formula & symmetry & functional & unit cell volume [Å³] & number of formula units Z \\
\hline
Mo3W2Al4 & P-3m1 & PET-OMAD-S (machine-learned potential) & 135.5 & 1 \\